First-principles data

Ta$_2$WMo$_2$O$_{14}$ in Pmn2$_1$ | r2SCAN+rVV10 | unit-cell volume: 527.1 Å³ | number of atoms in the cell: 38 | volume per atom: 13.87 Å³
RbNi$_{12}$CuZn$_9$Sb$_2$ in P4mm | DFT (r2SCAN) | unit-cell volume (25 atoms): 351.8 Å³
AuLi$_2$ in I4$_1$/amd | MS-PBEl | unit-cell volume (Z = 8): 366.9 Å³
GeSi7C8 in R3m | PET-OMat-S (machine-learned potential) | unit-cell volume (hexagonal axes, 48 atoms): 513.0 Å³ | volume per atom: 10.69 Å³
LaGa$_2$Si$_2$ in P-3m1 | DFT-PBEsol | unit-cell volume: 105.9 Å³ | number of atoms in the cell: 5 | volume per atom: 21.18 Å³
titanium arsenide in P6$_3$/mmc | PET-MAD-S 1.6 (machine-learned potential) | unit-cell volume: 138.4 Å³ | number of formula units Z: 4
Mg2PdPt3Si4 in P-4m2 | DFT (r2SCAN) | unit-cell volume (Z = 1): 161.9 Å³
Hf$_3$Ge$_2$SiN$_8$ in C2/m | SevenNet-l3i5 (machine-learned potential) | unit-cell volume (28 atoms): 324.2 Å³ | volume per atom: 11.58 Å³